{"formula": "ferruccite (sodium tetrafluoroborate)", "xc": "PET-MAD-S 1.6 (machine-learned potential)", "cell volume V (24 atoms) [Å³]": 277.6}
{"formula": "SrO", "sg": "Pm-3m", "xc": "DFT-LDA", "volume of the unit cell [Å³]": 28.41, "number of atoms in the cell": 2}